Calculations on Zn3MgO4 in P3m1 with PET-OMat-S+D3(BJ) (machine-learned potential) yield a cell volume of 96.61 Å³ and a number of atoms in the cell of 8.
Calculations on MoWGeSi3 in P4/mmm with PET-OMAD-S (machine-learned potential) yield a cell volume of 164.4 Å³ and a number of formula units Z of 2.
With SevenNet-l3i5 (machine-learned potential), we obtain for RuCaO3 in P6_3/mmc a cell volume of 367.8 Å³ and a number of formula units Z of 6.
Calculations on In4Au in Ccce with PET-OMat-S (machine-learned potential) yield a cell volume of 520.9 Å³, a number of formula units Z of 4 and a volume per atom of 26.05 Å³.
With PET-OMat-S (machine-learned potential), we obtain for Ti2VMoN2 in Imm2 a cell volume of 145.1 Å³, a number of formula units Z of 2 and a volume per atom of 12.09 Å³.
Calculations on Sn2Cd3Se2Te3 in R3m with PBEsol yield a cell volume (hexagonal axes, Z = 3) of 796.6 Å³ and a volume per atom of 26.55 Å³.
With PET-OMat-S (machine-learned potential), we obtain for GaFeV in I4mm a cell volume of 76.65 Å³ and a number of formula units Z of 2.
With r2SCAN0, we obtain for NaTaO2 in P63/mmc a cell volume of 85.24 Å³ and a number of atoms in the cell of 8.
Calculations on hexagonal GdO3H3 with PBE yield a cell volume of 129.6 Å³ and a number of atoms in the cell of 14.
Calculations on NiLa3 in Pnma with HSE06 yield a cell volume (16 atoms) of 495.7 Å³.
With r2SCAN, we obtain for YSeF in R-3m a cell volume (hexagonal axes, 18 atoms) of 381.6 Å³ and a volume per atom of 21.20 Å³.
Calculations on SnZrO4 in P2_1/c with PBEsol yield a cell volume (Z = 2) of 148.9 Å³.
With r2SCAN, we obtain for Bi2La2Cs2S in I4/mmm a cell volume of 619.5 Å³ and a number of atoms in the cell of 14.
With PET-OMat-S (machine-learned potential), we obtain for Pt6In in R-3 a cell volume (hexagonal axes) of 345.8 Å³ and a number of formula units Z of 3.
Calculations on TlCuTiTe3 in P21/m with r2SCAN yield a cell volume (12 atoms) of 334.8 Å³.
Calculations on Cs3Tl3Cr2Te6 in P-62m with r2SCAN yield a cell volume (Z = 1) of 633.5 Å³.